GaZn$_4$Ag in F-43m, No. 216 | r²SCAN | reflection dip wavelength λ$_{dip}$: 690 nm | reflectivity at the dip wavelength: 78 %
Zn$_4$Ag$_2$Ba in I4/mmm, No. 139 | r²SCAN | reflection dip wavelength λ$_{dip}$: 610 nm | reflectivity at the dip wavelength: 59 %
RhNbTaTi in P4mm, No. 99 | r²SCAN | reflection dip wavelength λ$_{dip}$: 460 nm | reflectivity at the dip wavelength: 49 %
Au$_5$Hf in Cmmm, No. 65 | r²SCAN | reflection dip wavelength λ$_{dip}$: 420 nm | reflectivity at the dip wavelength: 39 %
V3AuC2 in P63/mmc | r²SCAN | reflection dip wavelength λ$_{dip}$: 400 nm | reflectivity at the dip wavelength: 41 %
In$_2$Cu$_2$Rh$_2$ZrHf in P-4m2, No. 115 | r²SCAN | reflection dip wavelength λ$_{dip}$: 620 nm | reflectivity at the dip wavelength: 35 %
Ba3Au2Bi2 in C2/m | r2SCAN+rVV10 | reflection dip wavelength λ$_{dip}$: 730 nm | reflectivity at the dip wavelength: 31 %
Mg$_6$CaBa$_5$ in Immm, No. 71 | r²SCAN | reflection dip wavelength λ$_{dip}$: 740 nm | reflectivity at the dip wavelength: 49 %
GaAu$_6$Sr$_2$ in Fm-3m, No. 225 | r²SCAN | reflection dip wavelength λ$_{dip}$: 670 nm | reflectivity at the dip wavelength: 58 %
SnPt$_2$LaSi in P4/nmm, No. 129 | r²SCAN | reflection dip wavelength λ$_{dip}$: 410 nm | reflectivity at the dip wavelength: 35 %
WB2 in R-3m | r²SCAN | reflection dip wavelength λ$_{dip}$: 510 nm | reflectivity at the dip wavelength: 43 %
La$_4$P$_3$ in R-3m, No. 166 | r2SCAN+rVV10 | reflection dip wavelength λ$_{dip}$: 730 nm | reflectivity at the dip wavelength: 23 %